PET-MAD-S 1.6 (machine-learned potential) predicts that Hf4RhZn in P4/mmm, No. 123 has a lowest optical phonon at the zone centre (negative if imaginary) of 60.66 cm⁻¹.

DFT (r2SCAN) predicts that YPdZnSi2 in I-4m2, No. 119 has a wavelength (dip in reflectance) of 500 nm and a reflectance (dip in reflectance) of 43 %.

DFT (r2SCAN) predicts that CaAg2Au4Sn in R-3m has a unscreened plasma energy of free electrons of 5.35 eV, a least unscreened plasma energy over polarisations of 5.23 eV, a lowest plasmon of 10.75 eV, a plasmonic quality −ε1/ε2 at 633 nm of 0.80, a sunlight absorbed by an opaque piece of 27 % and a daylight through a 10 nm film of 20 %.

DFT-LDA gives a two-dimensional structure of ScOI in C2/m, No. 12 (2-layer slab) a surface ionization energy of 5.92 eV.

DFT (r2SCAN) predicts that Mg2Ir2Si in Immm, No. 71 has an elastic constant (C11) of 251 GPa, an elastic constant (C12) of 132 GPa, an elastic constant (C13) of 97.8 GPa, an elastic constant (C22) of 349 GPa, an elastic constant (C23) of 66.4 GPa and an elastic constant (C33) of 150 GPa.

r2SCAN+rVV10 with HSE06 band edges gives In-site Sn (Sn_In) in AgMg2InTe4 in I-42m, No. 121 (under the most favorable growth conditions for the defect) a formation energy with Fermi level in mid gap of 0.66 eV.

r2SCAN+U predicts that CaV4O6 in P21/m has a field gradient Vzz (Ca) of 2.81 ×10²¹ V/m², a field gradient's asymmetry (Ca) of 0.37, a quadrupole coupling size (Ca) of 2.78 MHz and a highest NQR line (Ca) of 0.586 MHz.

DD-r2SCANH gives CsGeN in P4/nmm, No. 129 a computed smallest direct gap of 4.954 eV.

HSE06 with spin–orbit coupling gives n-type carriers in high-temperature hexagonal BaAl2O4 a Seebeck coefficient at 900 K (doping 1e+18 per cm³) of -535 μV/K, a Seebeck coefficient at 900 K (doping 1e+19 per cm³) of -338 μV/K and a Seebeck coefficient at 900 K (doping 1e+20 per cm³) of -157 μV/K.

BLYP gives Zr8Pd in I4/mmm, No. 139 (remark: doubtful: it includes the strain energy of another functional's geometry) a formation energy of -0.09 eV/atom.

r2SCAN+rVV10 predicts that RbK2PbCl5 in Immm, No. 71 has an electron effective mass of 0.36 m_e.

r2SCAN+rVV10 predicts that Fr3AuCl2 in Immm, No. 71 has a mean Bader charge (Fr) of 0.84 e, a mean Bader charge (Au) of -0.79 e and a mean Bader charge (Cl) of -0.86 e.